With HISS, we obtain for ScPtPd2 [P4/mmm] a lowest zone-center optical phonon frequency (negative if imaginary) of 125.5 cm⁻¹.
With PBEsol on HSE06 bands + SOC, we obtain for hole transport in cinnabar-type HgO a drift mobility at 300 K of 7.3 cm²/(V s), a weighted mobility (T = 300 K) of 53 cm²/(V s), a diffusion coefficient D at 300 K of 0.19 cm²/s, a momentum relaxation time at 300 K of 7.1 fs, a relative contribution of the acoustic branches to electrical resistivity (nearest 5%) of 0.00 and a conductivity effective mass m*c at T = 300 K of 1.7 m_e.
Calculations on RbVBr5 [Imm2] with r2SCAN+U+rVV10 yield a magnetic moment of 0.14 μ_B/atom.
Calculations on olivine-type NaErGeO4 with r²SCAN yield a C44 of 47.0 GPa, a C55 of 55.4 GPa and a C66 of 53.8 GPa.
With r2SCAN+rVV10, we obtain for S4I2O15 [P1] an average Bader volume of S of 3.9 Å³, an average Bader volume of I of 23.7 Å³ and an average Bader volume of O of 15.6 Å³.
With r2SCAN+rVV10, we obtain for Y4GeBiTe2 [P2/m] a shear modulus of 40.9 GPa, an E-modulus of 101 GPa, a Poisson ratio (ν) of 0.24, a theoretical density of 6.43 g/cm3, a bulk modulus under hydrostatic loading of 64.8 GPa and a universal anisotropy factor AU of 0.86.
With r2SCAN+rVV10, we obtain for (N2H5)(BF4) [C2/c] an electron DOS effective mass of 1.1 m_e, an effective DOS Nc (T = 300 K) of 2.8e+19 cm^-3, an energy difference between the first and second conduction bands of 0.41 eV, an effective hole mass of 8.4 m_e, a mdh* of 10 m_e and an effective density of states at the valence band edge at 300 K of 8.2e+20 cm^-3.
Calculations on a substitutional lutetium impurity at the scandium site (Lu_Sc) (site 2 of 3) in Sc3HfC2Sb2 [P3m1] (substitution level 1/12) with r²SCAN yield an energy of substitution of 0.17 eV.
Calculations on TiBrCl [Pmn21] with r2SCAN+U+rVV10 yield a Curie–Weiss θ of -140 K.
With r²SCAN, we obtain for Ba5Au2O8 [I4/mmm] an electronic contribution to the dielectric constant of 4.53, an ionic dielectric constant ε_ion of 12.8, an index of refraction of 2.13, a Δn of 0.173, a normal-incidence reflectance below the band gap of 0.130 and an electronic polarizability αe of 33.9 Å³ per formula unit.
With HSE, we obtain for Mn2SiO5 [Pnnm] a calculated lowest direct bandgap of 2.89 eV.
Calculations on the (1 0 0) face of GaB2P3 [Imm2] (10.1 Å slab) with HSE yield a surface EA of 4.57 eV.